crystal  space group  method  result
tetragonal CuAgZnGeS₄  I4̄  DFT (r2SCAN)  unit cell volume (16 atoms) 319.2 Å³
tetragonal AgAuIn₄  P4/mmm  WC  unit cell volume (6 atoms) 144.3 Å³
trigonal CsScGeBr₆  P312  DFT (r2SCAN)  volume of the unit cell (Z = 1) 354.4 Å³
tetragonal CoAlB  P4/nmm  DFT (r2SCAN)  volume of the unit cell 60.84 Å³; number of formula units Z 2
cubic BiCu₃Co₄O₁₂  Im3̄  r²SCAN+U  unit-cell volume 366.8 Å³; number of atoms in the cell 40
monoclinic PbCd₃Se₂Te₂  Cm  DFT (r2SCAN)  volume of the conventional unit cell (16 atoms) 530.7 Å³; volume per atom 33.17 Å³
CaGe(OH)6  R3  r²SCAN+rVV10  unit cell volume (hexagonal axes) 360.4 Å³; number of formula units Z 3
triclinic Sc₄La₃BiO₁₂  P1  DFT (r2SCAN)  unit cell volume (Z = 1) 269.0 Å³
cubic MgPd₂Cu  Fm3̄m  DFT (PBEsol)  conventional cell volume (16 atoms) 224.1 Å³
tetragonal osmium dioxide  P4₂/mnm  DFT (PBEsol)  unit-cell volume (Z = 2) 63.83 Å³
cubic CrFeCoPb  F4̄3m  DFT (LDA)  unit cell volume 208.6 Å³; number of atoms in the cell 16
monoclinic tellurium dioxide  P2₁/c  DFT (r2SCAN)  unit-cell volume 192.6 Å³; number of atoms in the cell 12
RbLiSnBrCl5  P1  hybrid DFT (HSE06)  volume of the unit cell (9 atoms) 282.7 Å³
orthorhombic KMn₂AsS  Pnma  DFT (r2SCAN)  volume of the unit cell (20 atoms) 445.0 Å³
rhombohedral Mg₇Bi₄Te  R3̄m  r²SCAN+rVV10  unit cell volume (hexagonal axes) 985.3 Å³; number of formula units Z 3
Ru  Fm-3m  PET-OMat-S (machine-learned potential)  unit cell volume (4 atoms) 55.30 Å³; volume per atom 13.82 Å³
La2Zr2O7  Fd-3m  DFT (r2SCAN)  unit cell volume 1265 Å³; number of atoms in the cell 88; volume per atom 14.37 Å³
rhombohedral GaAlO₃  R3̄  DFT (r2SCAN)  unit cell volume (hexagonal axes) 271.8 Å³; number of atoms in the cell 30
anti-NiAs-type niobium nitride  -  WC  volume of the unit cell 41.67 Å³; number of atoms in the cell 4; volume per atom 10.42 Å³
orthorhombic Zn₂ZrO₄  Imma  DFT (r2SCAN)  volume of the unit cell 331.5 Å³; number of atoms in the cell 28
LaEuAl4  F-43m  DFT (r2SCAN)  volume of the unit cell (Z = 4) 527.5 Å³; volume per atom 21.98 Å³
rhombohedral RuNiAg₂  R3m  DFT (PBE)  unit cell volume (hexagonal axes) 180.3 Å³; number of atoms in the cell 12; volume per atom 15.02 Å³
monoclinic Cu₆Zn₂Al  C2/m  DFT (r2SCAN)  conventional cell volume (18 atoms) 219.8 Å³; volume per atom 12.21 Å³
Na3Li3H4At2  C222  r²SCAN+D3(BJ)  unit-cell volume (24 atoms) 410.5 Å³
monoclinic Ga₅P₂As₃  Cm  PET-MAD-S 1.6+D3(BJ) (machine-learned potential)  unit cell volume 427.9 Å³; number of formula units Z 2
tetragonal Ga₄AlAs₅  I4̄  PET-OMat-S (machine-learned potential)  cell volume 475.2 Å³; number of atoms in the cell 20
orthorhombic K₂PdO₂  Immm  PW91  unit cell volume (10 atoms) 178.0 Å³
Co6NbTe3  P63/m  DFT (r2SCAN)  unit cell volume 347.8 Å³; number of atoms in the cell 20
monoclinic Fr₂Li₃I₂Br₃  C2/m  r²SCAN+SOC  cell volume (Z = 2) 712.5 Å³; volume per atom 35.63 Å³
tetragonal WNi₄  I4/m  SevenNet-0 (machine-learned potential)  conventional cell volume (Z = 2) 117.1 Å³
AgSeF6  Fm-3m  DFT (r2SCAN)  cell volume V (Z = 4) 569.0 Å³; volume per atom 17.78 Å³
SnNb2O6  C2/c  DFT (LDA)  volume of the unit cell 449.2 Å³; number of atoms in the cell 36